Computed values

Compound & Symmetry & Method & Remark & Result & expt. \\
\hline
zirconium gold nitride (Zr2AuN) & No. 194 & DFT-r2SCAN & - & density 9.91 g/cc; formation energy with respect to competing phases 124 meV atom⁻¹; energy of cohesion 6.10 eV atom⁻¹; DOS(E$_{F}$) 0.37 per eV per atom & - \\
A15 V$_{3}$Au & - & DFT-r2SCAN & - & density 9.97 g/cc & - \\
Ti$_{3}$Se & Cmcm & DFT-r2SCAN & - & density 5.67 g/cc; formation energy with respect to competing phases 3 meV atom⁻¹; energy of cohesion 4.85 eV atom⁻¹; DOS(E$_{F}$) 0.66 per eV per atom & - \\
LaPtSi2 & Cmcm & DFT-PBEsol & - & density 8.439 g/cc; nearest-neighbor distance averaged over all atoms 2.617 Å; a-axis lattice constant 4.313 Å; lattice parameter b 16.76 Å; cell parameter along the c axis 4.248 Å; average distance from the Si site to its first coordination shell 2.437 Å & - \\
TaPt$_{2}$SeS$_{4}$Te & Cm & r2SCAN+D3(BJ) & - & density 8.014 g/cc; nearest-neighbor distance averaged over all atoms 2.426 Å; a-axis lattice constant 13.19 Å; lattice parameter b 3.532 Å; cell parameter along the c axis 8.336 Å; lattice parameter β (conventional cell) 104.9 ° & - \\
Zn$_{0.61}$Ga$_{0.23}$In$_{0.16}$O$_{1.2}$ glass & - & r2SCAN+rVV10 & a learned potential made the glass & density 5.838 g/cc; Young's modulus (Y) 99.103 GPa; average cation CN 4.533; average distance between bonded atoms 2.002 Å; formation energy per atom (E$_{form}$) -1.705 eV atom⁻¹ & - \\
amorphous Si76Mg24 oxide & - & r2SCAN+rVV10 & a learned potential made the glass & density 2.381 g/cc; Young's modulus (Y) 74.308 GPa; average cation CN 4.077; average distance between bonded atoms 1.720 Å; formation energy per atom (E$_{form}$) -2.957 eV atom⁻¹ & - \\
TaNbCu3Ag3 & P4mm & DFT-r2SCAN & - & density 10.80 g/cc; nearest-neighbor distance averaged over all atoms 2.631 Å; a-axis lattice constant 4.272 Å; cell parameter along the c axis 6.642 Å; mean distance between the silver site and the 12 closest atoms 2.873 Å & - \\
amorphous Hf51Mg38Si11 oxide & - & r2SCAN+rVV10 & a learned potential made the glass & density 6.810 g/cc; Young's modulus (Y) 123.081 GPa; average cation CN 5.476; average distance between bonded atoms 2.037 Å; formation energy per atom (E$_{form}$) -3.392 eV atom⁻¹ & - \\
SiAlBO$_{x}$N$_{y}$ glass (Si:Al:B = 75:16:9, O:N = 45:55) & - & r2SCAN+rVV10 & a learned potential made the glass & density 2.732 g/cc; Young's modulus (Y) 162.211 GPa; average cation CN 3.947; average distance between bonded atoms 1.707 Å; formation energy per atom (E$_{form}$) -1.827 eV atom⁻¹ & - \\
LiSn$_{4}$ & P$\bar{6}$m2 & DFT-r2SCAN & - & density 6.37 g/cc; formation energy with respect to competing phases 139 meV atom⁻¹; energy of cohesion 2.92 eV atom⁻¹; DOS(E$_{F}$) 0.48 per eV per atom & - \\
AgC2N3 & P3121 & r2SCAN+rVV10 & - & density 3.60 g/cc; formation energy with respect to competing phases 411 meV atom⁻¹; energy of cohesion 5.11 eV atom⁻¹ & - \\
amorphous Hf54Ta28La18 oxide & - & r2SCAN+rVV10 & a learned potential made the glass & density 8.449 g/cc; Young's modulus (Y) 118.805 GPa; average cation CN 6.450; average distance between bonded atoms 2.166 Å; formation energy per atom (E$_{form}$) -3.546 eV atom⁻¹ & - \\
bowieite (Rh$_{2}$S$_{3}$) & - & r2SCAN+rVV10 & - & density 6.43 g/cc; formation energy with respect to competing phases -27 meV atom⁻¹; energy of cohesion 4.82 eV atom⁻¹ & density 6.4 g/cm³ (orthorhombic), cohesive energy 4.61 eV per atom \\
Si$_{0.5}$Y$_{0.32}$Al$_{0.18}$O$_{1.75}$ glass & - & r2SCAN+rVV10 & a learned potential made the glass & density 3.470 g/cc; Young's modulus (Y) 95.2 GPa; average cation CN 4.94; average distance between bonded atoms 1.957 Å; formation energy per atom (E$_{form}$) -3.30 eV atom⁻¹ & - \\
Os$_{2}$TiGe & Fm$\bar{3}$m & DFT-r2SCAN & - & density 14.77 g/cc; formation energy with respect to competing phases 3 meV atom⁻¹; energy of cohesion 6.63 eV atom⁻¹ & - \\